Simulation summary

Within rev-vdW-DF2, N2 Si1 Zn1 (space group R3m, No. 160) is found to have a cell volume V (hexagonal axes, Z = 3) of 127.5 Å³.

Within MACE-MPA-0 (machine-learned potential), In3 La1 Pd2 Rh1 Y2 (space group Amm2, No. 38) is found to have a cell volume V of 412.9 Å³ and a number of atoms in the cell of 18.